Calculated properties

| Compound | Space group | Functional | Result |
|---|---|---|---|
| Sr$_3$Ni$_3$Ga$_4$ | R3m, No. 160 | DFT-r2SCAN | distance to the convex hull 0.0 meV/atom; cohesive energy 3.54 eV per atom; electronic DOS g(E$_F$) 0.25 per eV per atom; Sommerfeld constant without mass enhancement 5.9 mJ/(mol K²); density 5.60 g/cc |
| Ti5InGa4 | P4/mmm | DFT-r2SCAN | distance to the convex hull 18 meV/atom; cohesive energy 4.18 eV per atom; electronic DOS g(E$_F$) 0.64 per eV per atom; Sommerfeld constant without mass enhancement 15.1 mJ/(mol K²); density 6.51 g/cc |
| TiMo5 | Cmmm | DFT-r2SCAN | distance to the convex hull 0.0 meV/atom; cohesive energy 5.59 eV per atom; electronic DOS g(E$_F$) 0.43 per eV per atom; Sommerfeld constant without mass enhancement 6.12 mJ/(mol K²); density 9.37 g/cc |
| Sc$_4$Co$_2$RhZn | R-3m, No. 166 | DFT-r2SCAN | distance to the convex hull 30 meV/atom; cohesive energy 4.56 eV per atom; electronic DOS g(E$_F$) 0.34 per eV per atom; Sommerfeld constant without mass enhancement 6.40 mJ/(mol K²); density 5.81 g/cc |
| Ti$_2$CoRh$_2$CuAl$_2$ | P-4m2, No. 115 | DFT-r2SCAN | distance to the convex hull 16 meV/atom; cohesive energy 5.26 eV per atom; electronic DOS g(E$_F$) 0.52 per eV per atom; Sommerfeld constant without mass enhancement 9.84 mJ/(mol K²); density 7.30 g/cc |
| La$_3$NiPt$_8$ | Cm, No. 8 | DFT-r2SCAN | distance to the convex hull 78 meV/atom; cohesive energy 6.07 eV per atom; electronic DOS g(E$_F$) 0.60 per eV per atom; Sommerfeld constant without mass enhancement 16.9 mJ/(mol K²); density 14.64 g/cc; SOC-corrected formation energy -0.886 eV per atom |
| La$_6$Mg$_3$Zn | P2$_1$/m, No. 11 | DFT-r2SCAN | distance to the convex hull 34 meV/atom; cohesive energy 3.14 eV per atom; electronic DOS g(E$_F$) 1.00 per eV per atom; Sommerfeld constant without mass enhancement 23.6 mJ/(mol K²); density 5.15 g/cc |
| FeCo2 | C2/m | DFT-r2SCAN | distance to the convex hull 27 meV/atom; cohesive energy 4.83 eV per atom; electronic DOS g(E$_F$) 0.67 per eV per atom; Sommerfeld constant without mass enhancement 4.74 mJ/(mol K²); density 8.54 g/cc |
| Y$_4$PdCu$_2$Zn | R-3m, No. 166 | DFT-r2SCAN | distance to the convex hull 19 meV/atom; cohesive energy 4.16 eV per atom; electronic DOS g(E$_F$) 0.54 per eV per atom; Sommerfeld constant without mass enhancement 10.16 mJ/(mol K²); density 6.34 g/cc |
| Ca$_5$Sn$_4$ | C2/m, No. 12 | DFT-r2SCAN | distance to the convex hull 23 meV/atom; cohesive energy 3.34 eV per atom; electronic DOS g(E$_F$) 0.34 per eV per atom; Sommerfeld constant without mass enhancement 7.11 mJ/(mol K²); density 4.03 g/cc; SOC-corrected formation energy -0.734 eV per atom |
| Sr$_2$GeSi | P2$_1$/m, No. 11 | DFT-r2SCAN | distance to the convex hull 6 meV/atom; cohesive energy 3.66 eV per atom; electronic DOS g(E$_F$) 0.28 per eV per atom; Sommerfeld constant without mass enhancement 2.60 mJ/(mol K²); density 4.06 g/cc |
| Y2PtAu3 | Pmm2 | DFT-r2SCAN | distance to the convex hull 120 meV/atom; cohesive energy 4.90 eV per atom; electronic DOS g(E$_F$) 0.62 per eV per atom; Sommerfeld constant without mass enhancement 8.70 mJ/(mol K²); density 12.44 g/cc; SOC-corrected formation energy -0.878 eV per atom |
| Y$_6$Fe$_9$Al$_5$ | I4/mcm, No. 140 | DFT-r2SCAN | distance to the convex hull 16 meV/atom; cohesive energy 4.46 eV per atom; electronic DOS g(E$_F$) 0.75 per eV per atom; Sommerfeld constant without mass enhancement 35.4 mJ/(mol K²); density 5.14 g/cc |
| V$_5$Mn$_6$Si | Cmmm, No. 65 | DFT-r2SCAN | distance to the convex hull 8 meV/atom; cohesive energy 4.24 eV per atom; electronic DOS g(E$_F$) 0.39 per eV per atom; Sommerfeld constant without mass enhancement 10.9 mJ/(mol K²); density 6.44 g/cc |
| Rb$_2$CrNpSe$_4$ | P2/m, No. 10 | r²SCAN+rVV10 | distance to the convex hull 72 meV/atom; cohesive energy 4.02 eV per atom; electronic DOS g(E$_F$) 0.24 per eV per atom; Sommerfeld constant without mass enhancement 4.56 mJ/(mol K²); density 5.68 g/cc; SOC-corrected formation energy -1.358 eV per atom |
| Zr$_4$PdPt | P4/mcc, No. 124 | DFT-r2SCAN | distance to the convex hull 7 meV/atom; cohesive energy 6.07 eV per atom; electronic DOS g(E$_F$) 1.03 per eV per atom; Sommerfeld constant without mass enhancement 14.58 mJ/(mol K²); density 9.11 g/cc; SOC-corrected formation energy -0.652 eV per atom |
| K$_2$Cu$_3$MgF$_{12}$ | R-3m, No. 166 | DFT-r2SCAN | distance to the convex hull 7 meV/atom; cohesive energy 3.84 eV per atom; electronic DOS g(E$_F$) 0.24 per eV per atom; Sommerfeld constant without mass enhancement 10.3 mJ/(mol K²); density 3.37 g/cc |
| ZrFe$_4$Cu | F-43m, No. 216 | DFT-r2SCAN | distance to the convex hull 128 meV/atom; cohesive energy 4.70 eV per atom; electronic DOS g(E$_F$) 0.40 per eV per atom; Sommerfeld constant without mass enhancement 5.70 mJ/(mol K²); density 7.70 g/cc |
| Sr$_2$CaPt$_2$ | P4/mbm, No. 127 | DFT-r2SCAN | distance to the convex hull 42 meV/atom; cohesive energy 4.21 eV per atom; electronic DOS g(E$_F$) 0.20 per eV per atom; Sommerfeld constant without mass enhancement 2.30 mJ/(mol K²); density 7.34 g/cc; SOC-corrected formation energy -0.749 eV per atom |
| Ca$_2$Co$_6$P$_5$ | I4/mmm, No. 139 | DFT-r2SCAN | distance to the convex hull 21 meV/atom; cohesive energy 4.55 eV per atom; electronic DOS g(E$_F$) 0.44 per eV per atom; Sommerfeld constant without mass enhancement 13.4 mJ/(mol K²); density 5.67 g/cc |
| BaMgGa$_2$ | Pnma, No. 62 | DFT-r2SCAN | distance to the convex hull 30 meV/atom; cohesive energy 2.79 eV per atom; electronic DOS g(E$_F$) 0.56 per eV per atom; Sommerfeld constant without mass enhancement 5.24 mJ/(mol K²); density 4.59 g/cc |
| Pd$_2$PtAg$_9$ | P4/mmm, No. 123 | DFT-r2SCAN | distance to the convex hull 11 meV/atom; cohesive energy 3.36 eV per atom; electronic DOS g(E$_F$) 0.29 per eV per atom; Sommerfeld constant without mass enhancement 8.3 mJ/(mol K²); density 11.49 g/cc; SOC-corrected formation energy -0.046 eV per atom |
| CaGdNi$_2$Al$_4$ | Amm2, No. 38 | DFT-r2SCAN | distance to the convex hull 5 meV/atom; cohesive energy 4.29 eV per atom; electronic DOS g(E$_F$) 0.48 per eV per atom; Sommerfeld constant without mass enhancement 9.12 mJ/(mol K²); density 4.81 g/cc |
| Ca2YSnN | P4/mmm | DFT-r2SCAN | distance to the convex hull 64 meV/atom; cohesive energy 4.45 eV per atom; electronic DOS g(E$_F$) 0.03 per eV per atom; Sommerfeld constant without mass enhancement 0.40 mJ/(mol K²); density 4.44 g/cc; SOC-corrected formation energy -1.180 eV per atom |
| LaIr$_2$B$_2$C | I4/mmm, No. 139 | DFT-r2SCAN | distance to the convex hull 68 meV/atom; cohesive energy 7.00 eV per atom; electronic DOS g(E$_F$) 0.37 per eV per atom; Sommerfeld constant without mass enhancement 5.28 mJ/(mol K²); density 11.74 g/cc; SOC-corrected formation energy -0.634 eV per atom |
| CaYZnIn | P4mm, No. 99 | DFT-r2SCAN | distance to the convex hull 40 meV/atom; cohesive energy 2.99 eV per atom; electronic DOS g(E$_F$) 0.42 per eV per atom; Sommerfeld constant without mass enhancement 4.00 mJ/(mol K²); density 5.06 g/cc |
| La$_2$Pd$_4$InP$_3$ | P-4m2, No. 115 | DFT-r2SCAN | distance to the convex hull 118 meV/atom; cohesive energy 4.68 eV per atom; electronic DOS g(E$_F$) 0.30 per eV per atom; Sommerfeld constant without mass enhancement 7.0 mJ/(mol K²); density 7.97 g/cc |
| MoRh$_6$Ga | P4/mmm, No. 123 | DFT-r2SCAN | distance to the convex hull 0.0 meV/atom; cohesive energy 5.47 eV per atom; electronic DOS g(E$_F$) 0.61 per eV per atom; Sommerfeld constant without mass enhancement 11.44 mJ/(mol K²); density 11.71 g/cc |
| Sn$_5$AsTe$_4$ | I4/mmm, No. 139 | r²SCAN+rVV10 | distance to the convex hull 45 meV/atom; cohesive energy 3.24 eV per atom; electronic DOS g(E$_F$) 0.37 per eV per atom; Sommerfeld constant without mass enhancement 8.8 mJ/(mol K²); density 6.54 g/cc; SOC-corrected formation energy -0.190 eV per atom |
| Lu2Fe12P7 | P-6 | DFT-r2SCAN | distance to the convex hull 27 meV/atom; cohesive energy 4.76 eV per atom; electronic DOS g(E$_F$) 0.52 per eV per atom; Sommerfeld constant without mass enhancement 25.8 mJ/(mol K²); density 7.96 g/cc |
| Ba$_6$Ag$_2$Al | Fmmm, No. 69 | r²SCAN+rVV10 | distance to the convex hull 17 meV/atom; cohesive energy 2.76 eV per atom; electronic DOS g(E$_F$) 0.92 per eV per atom; Sommerfeld constant without mass enhancement 19.44 mJ/(mol K²); density 4.53 g/cc |
| Ti3Ru4Ga | R-3m | DFT-r2SCAN | distance to the convex hull 0.0 meV/atom; cohesive energy 6.04 eV per atom; electronic DOS g(E$_F$) 0.56 per eV per atom; Sommerfeld constant without mass enhancement 10.56 mJ/(mol K²); density 9.07 g/cc |